compound	space group	functional	V/N [Å^3/atom]
trigonal Au-Cu-In compound AuCuIn2	P3m1	DFT (PBEsol)	19